First-principles data

HfZr2Al (space group P4/mmm) | DFT-r2SCAN | mean Bader effective charge QB of Hf 0.18 e | mean Bader effective charge QB of Zr 0.48 e | mean Bader effective charge QB of Al -1.15 e
YMgAl (space group P-62m), p-type transport | HSE06 + SOC | maximum S²σ/τ at room temperature 0.58 ×10¹⁰ W/(m K² s) | maximum S²σ/τ at 600 K 2.6 ×10¹⁰ W/(m K² s) | maximum S²σ/τ at 900 K 4.0 ×10¹⁰ W/(m K² s)
4H hexagonal Ag | HSE12s | average DOS within approximately ±0.2 eV of the Fermi level 0.243 states/eV per atom | average electron speed at the Fermi level 15.62 10⁵ m/s
B2 YIn (space group Pm-3m) | DFT-r2SCAN | electron-phonon coupling strength 0.26 | percentage of the electron-phonon coupling constant λ from the three lowest branches 68 % | critical temperature for superconductivity 0.00 K | superconducting critical temperature Tc (anisotropic calculation) 0.00 K | renormalized Sommerfeld coefficient γ0(1 + λep) 2.7 mJ/(K² mol of formula units) | density of states at the Fermi level for both spins 0.45 per eV per atom
Tl3Y2BiS6 (space group C2/m) | DFT-HSE06 | computed electronic band gap 1.56 eV
LaIn6Sn (space group Cmmm) | DFT-r2SCAN | principal EFG component Vzz at the La site 5.94 ×10²¹ V/m² | quadrupole asymmetry parameter for lanthanum 0.01 | magnitude of the La quadrupole coupling constant 29.6 MHz | highest nuclear quadrupole resonance frequency of lanthanum 6.34 MHz | principal EFG component Vzz at the Sn site -14.7 ×10²¹ V/m² | quadrupole asymmetry parameter for tin 0.06
Sr2WN3 (space group P-1) | r2SCAN + SOC (remark: The undoped crystal's own electrons and holes change the coefficient by 10 μV/K or more up to 10¹⁹ per cm³ at 900 K, and the second set's often at heavier doping and lower temperature too. Those values, of which some even have their sign reversed, hang on the gap, and on giving electrons and holes the same relaxation time. r2SCAN usually makes a gap too narrow. HSE06 gives these bands a gap of 1.71 eV) | intrinsic thermopower along the most conductive direction at 600 K -988 μV/K | intrinsic thermopower along the most conductive direction at 900 K -696 μV/K | Seebeck coeff. (intrinsic, 2nd most conductive direction, 600 K) -651 μV/K | Seebeck coeff. (intrinsic, 2nd most conductive direction, 900 K) -511 μV/K | undoped Seebeck coefficient along the third-best conducting direction at 600 K -849 μV/K | undoped Seebeck coefficient along the third-best conducting direction at 900 K -620 μV/K
Mg3NiO4 (space group Pm-3m), temperature: 600, mass of: Ni, mass: 24.3 | Boltzmann equation in r2SCAN+U, with Ni's mass set to 24.3 (remark: without scattering by spins) | b-axis lattice thermal conductivity κl at T = 600 K from Boltzmann transport theory in r2SCAN+U, with one element assigned a different mass 26.12 W/(m·K) | lattice thermal conductivity along the c axis at 600 K (BTE, r2SCAN+U, one element's mass altered) 26.12 W/(m·K)
MoNi7 (space group P-6m2), +0.5% biaxial strain in the (0001) plane | HSE12s | average DOS within approximately ±0.2 eV of the Fermi level 0.592 states/eV per atom | E_strained − E_unstrained 0.717 meV per atom | mean in-plane normal stress in the tension-positive convention 2.035 GPa
TaV2Se4S2 (space group P3m1) | r2SCAN+rVV10 | ρ 5.88 g/cc
ZrS2I2 (space group C2/m) | r2SCAN+rVV10 | enthalpy of formation -1.11 eV per atom
AlInSi2S6 (space group Cm), +1.2% uniaxial strain parallel to [100] | r2SCAN+D3(BJ) | min. optical phonon freq. at Γ (imag. as negative) 66.57 cm^-1
YAg2F6 (space group Immm) | DFT-r2SCAN | minimum Y–F interatomic distance 2.25 Å | minimum Ag–F interatomic distance 2.32 Å
SO2 (space group Aea2) | r2SCAN+rVV10 | enthalpy of formation -1.08 eV per atom
CaZn6Ga6 (space group Immm) | DFT-r2SCAN | real dielectric function ε1(633 nm) -30 | ε2 at 633 nm 31
TlMn2S4 (space group P2/m) | DFT-r2SCAN | mean free path above which phonons carry half of the heat at room temperature (Boltzmann transport, r²SCAN) 3.0 nm | r2SCAN BTE 4ph share of heat-carrying phonon scattering at room temperature 16.7 %